First-principles data

## CrGeON (P4/mmm)
r2SCAN results
conventional cell volume: 42.68 Å³
number of atoms in the cell: 4